indium monoxide (InO) (I4/mmm, No. 139) / r2SCAN / average Bader charge of In: 1.31 e / average Bader charge of O: -1.31 e
beta-K2SO4-type potassium selenate / r2SCAN / electron effective mass along [010]: 0.58 m_e / electron effective mass me* along the a direction: 0.60 m_e / electron m* (∥ c): 0.61 m_e
Na₂Mn₂Cl₃F₃ (R32, No. 155) / r2SCAN+U / energy offset ΔE to the next same-spin valence band: 0.00 eV
CaZrSb₂ (R-3m, No. 166) / r2SCAN+rVV10 / wavelength at the reflectance minimum: 590 nm / R at the reflectance dip: 30 %
CrAl₃ (I4/mmm, No. 139) / PBEsol+DMFT / largest persistent d-electron local moment in the paramagnet: 1.510 μB / largest equal-time local magnetic moment of any d shell: 2.383 μB
potassium metavanadate (KVO₃) (Pbcm, No. 57) / r2SCAN / phonon contribution to the Helmholtz free energy (T = 50 K): 65 meV atom⁻¹ / phonon contribution to the Helmholtz free energy (T = 100 K): 62 meV atom⁻¹ / phonon contribution to the Helmholtz free energy (T = 200 K): 48 meV atom⁻¹ / phonon contribution to the Helmholtz free energy (T = 298 K): 26 meV atom⁻¹ / phonon contribution to the Helmholtz free energy (T = 600 K): -78 meV atom⁻¹ / phonon contribution to the Helmholtz free energy (T = 1000 K): -271 meV atom⁻¹
Cs₃AuTe₂ (R-3c, No. 167) / r2SCAN+rVV10 / Te 5p electron count per atom (filled states): 5.1 / Te 5p-band center vs. VBM (occupied states): -0.95 eV
Sn₆S₂SeTe₃ (C2/m, No. 12) / PET-MAD-S 1.6 (machine-learned potential) / lowest Γ-point phonon frequency excluding acoustic modes (imaginary reported as negative): -77.57 cm⁻¹